First-principles data

Calculations on CeScSb (I4/mmm, no. 139) with r2SCAN meta-GGA yield a cell volume per atom of 28.3 Å3/atom. Calculations on LuCuZnAs2 (P2/m, no. 10) with r2SCAN meta-GGA yield a cell volume per atom of 18.8 Å3/atom. Calculations on Sn5As4P (I4/mmm) with r2SCAN meta-GGA yield a cell volume per atom of 23.3 Å3/atom. With r2SCAN meta-GGA, we obtain for InB6N4As3 (Imm2, no. 44) a cell volume per atom of 10.3 Å3/atom. Calculations on Ca2Cu4Si3P (P4mm, no. 99) with r2SCAN meta-GGA yield a cell volume per atom of 15.8 Å3/atom. With r2SCAN meta-GGA, we obtain for Mg6NbO8 (Cmmm, no. 65) a cell volume per atom of 10.3 Å3/atom. With r2SCAN+U, we obtain for AgBiCo2F8 (Cmmm) a cell volume per atom of 14.6 Å3/atom. Calculations on GePTe3 (R-3, no. 148) ((0001) in-plane biaxial strain of +3%) with PET-OMAD-S+D3(BJ) (machine-learned potential) yield a cell volume per atom of 26.1 Å3/atom.